Calculated properties

According to r2SCAN+U, Bi2 Fe1 O6 Zn1 (space group R3, rhombohedral) has a mean atoms-in-molecules (AIM) basin volume for Bi of 17.0 Å^3, a mean atoms-in-molecules (AIM) basin volume for Zn of 9.1 Å^3, a mean atoms-in-molecules (AIM) basin volume for Fe of 7.8 Å^3 and a mean atoms-in-molecules (AIM) basin volume for O of 12.7 Å^3.
At the HSE06 level, niobium(V) fluoride (space group C2/m, monoclinic) shows a computed direct gap E_g^dir of 7.00 eV and a computed band-gap energy (incl. SOC) of 6.97 eV.
At the r2SCAN with HSE06 band edges level, chlorine incorporated on the oxygen sublattice in corundum-type Mg₄Ta₂O₉ (12g (0.03, 0.35, 0.92)) shows a number of unpaired electrons (q = +1) of 0.00, a number of unpaired electrons (q = 0) of 1 and a number of unpaired electrons (q = -1) of 0.00.
At the r2SCAN shifted to the HSE06 gap level, Ba2HfTiS6 (space group Fm-3m) shows a n_∞ of 3.18, a high-frequency relative permittivity of 10.1, a refractive index at a wavelength of 589 nm of 3.36, a direct-transition absorption onset at α = 1 × 10⁴ cm⁻¹ of 1.21 eV, a computed onset–gap separation (E_onset − E_gap) of 0.41 eV and a direct-transition absorption onset at α = 10 × 10⁴ cm⁻¹ of 1.59 eV.
At the r²SCAN level, Ca2 Mg1 O6 Pu1 (space group P2₁/c, monoclinic) shows a Pu spin moment magnitude (with SOC) of 0.03 Bohr magnetons and a total m_s (with SOC) of 0.02 μB per formula unit.
According to HSE06, scandium monobismuthide (space group R3̄m, rhombohedral) (with the lattice vectors of AmBi) has a computed bandgap energy of 0.00 eV.
According to PBEsol, potassium metagallate (space group I4̄2d, tetragonal) has a computed lowest direct band-gap energy E_dir of 3.130 eV.
At the r2SCAN+rVV10 level, Ag1 Cd1 Cu1 Se4 Si1 (space group I4̄, tetragonal) shows a cell volume per atom of 23.6 Å³ per atom.